With DFT-r2SCAN, we obtain for LiCaTl [P-6m2, #187] a unit cell volume of 233.0 Å³ and a number of formula units Z of 3. Calculations on Cs4Sb3As3 [Cm] with PET-OMat-S (machine-learned potential) yield a volume of the unit cell of 935.8 Å³ and a number of formula units Z of 2. With r2SCAN+rVV10, we obtain for Y2Ag2Al3 [C2/m, #12] a unit cell volume (14 atoms) of 284.2 Å³ and a volume per atom of 20.30 Å³. Calculations on KZn4Ga [P-6m2] with r2SCAN+rVV10 yield a unit-cell volume of 112.6 Å³ and a number of formula units Z of 1.